DFT results

GGA-PBEsol gives CGeSi₆ [Amm2] a conventional cell volume (Z = 2) of 280.4 Å³.
rev-vdW-DF2 predicts that Pd₃Cs₂Se₄ [Fmmm] has a conventional cell volume (36 atoms) of 1049 Å³.
GGA-PBEsol predicts that Pt₃Fe₃Ti₂ [Pmmm] (remark: doubtful) has a conventional cell volume (8 atoms) of 107.0 Å³ and a volume per atom of 13.38 Å³.
r²SCAN gives wurtzite InN [P63mc] a conventional cell volume of 62.36 Å³ and a number of atoms in the cell of 4.
GGA-PBEsol predicts that Sn₄N [Cmce] has a conventional cell volume (Z = 4) of 439.5 Å³.
MS0 predicts that Sn2GeSi [C2] has a conventional cell volume of 439.8 Å³ and a number of atoms in the cell of 16.
r2SCAN+D3(BJ) gives ZrTiTe4 [P2/m] a conventional cell volume of 173.0 Å³ and a number of atoms in the cell of 6.
GGA-PBEsol predicts that Zn₂CuAg [I4̄m2] has a conventional cell volume of 110.5 Å³ and a number of atoms in the cell of 8.
SevenNet-l3i5 (machine-learned potential) gives SnMg₂PF₃ [P4/mmm] a conventional cell volume of 125.0 Å³ and a number of formula units Z of 1.
PBE0 predicts that TiHgCu₂S₄ [I4̄2m] has a conventional cell volume (16 atoms) of 326.0 Å³.
r²SCAN gives Al₃CuTi [I4mm] a conventional cell volume (Z = 2) of 147.7 Å³.
MACE-MPA-0 (machine-learned potential) predicts that lithium oxide [Fm3̄m] has a conventional cell volume (12 atoms) of 101.4 Å³ and a volume per atom of 8.449 Å³.
r2SCAN+D4 gives wurtzite AlSb [P63mc] a conventional cell volume (4 atoms) of 117.0 Å³.
GGA-PBE gives AlB₂N₃ [Cmc2₁] a conventional cell volume (Z = 4) of 176.0 Å³.
PBE+U gives Nb₂FeYO₈ [P2/c] a conventional cell volume (24 atoms) of 296.6 Å³ and a volume per atom of 12.36 Å³.
rSCAN gives CuLiPb₂S₂F₂ [P4̄m2] a conventional cell volume of 135.4 Å³ and a number of formula units Z of 1.
r²SCAN gives CuPbAsS₃ [Pmn2₁] a conventional cell volume of 555.6 Å³ and a number of formula units Z of 4.
r²SCAN predicts that SrLi₂AsH [Cmcm] has a conventional cell volume of 344.4 Å³ and a number of atoms in the cell of 20.
rev-vdW-DF2 gives HgCl [I4/mmm] a conventional cell volume of 220.5 Å³, a number of atoms in the cell of 8 and a volume per atom of 27.57 Å³.
GGA-PBE gives ZnCuLa [Pnma] a conventional cell volume of 255.6 Å³ and a number of formula units Z of 4.
r²SCAN gives Ir₂ZrMg [P4/mmm] a conventional cell volume of 64.96 Å³ and a number of atoms in the cell of 4.
r2SCAN+U predicts that Mn₂Na₃SbO₆ [C2/m] has a conventional cell volume (24 atoms) of 280.8 Å³.
GGA-PBEsol predicts that TaC [F-43m] has a conventional cell volume of 110.2 Å³ and a number of atoms in the cell of 8.
r2SCAN+U+rVV10 gives TiNi₂BiO₆ [P2₁] a conventional cell volume of 471.2 Å³, a number of formula units Z of 4 and a volume per atom of 11.78 Å³.
GGA-PBEsol predicts that CSi₂ [Cm] has a conventional cell volume (Z = 8) of 319.8 Å³.
DFT-LDA predicts that In₂Sn₂Ag₃Cu₃ [Pm] has a conventional cell volume (10 atoms) of 179.0 Å³.
r²SCAN predicts that Na2TlPb [Fm-3m] has a conventional cell volume of 434.9 Å³ and a number of formula units Z of 4.
MACE-MPA-0 (machine-learned potential) gives scandium tantalate [I4₁/a] a conventional cell volume (Z = 4) of 269.6 Å³.
r²SCAN gives RhPd₂Te₂ [Ibam] a conventional cell volume (20 atoms) of 389.8 Å³ and a volume per atom of 19.49 Å³.
r²SCAN gives Mo₃WV₄O₂₂ [Cc] a conventional cell volume of 1570 Å³ and a number of formula units Z of 4.
PET-OMat-S (machine-learned potential) predicts that Ru₄Ba₄As₃P [I4mm] has a conventional cell volume of 703.4 Å³, a number of formula units Z of 2 and a volume per atom of 29.31 Å³.
r²SCAN gives PtRh₄RuNb₂ [I4/mmm] a conventional cell volume of 233.9 Å³ and a number of formula units Z of 2.